Calculated properties

Calculations on Ca2ZnC3N6 [C2/m] (at p = 16 GPa) with HSE06 yield a calculated bandgap of 5.00 eV.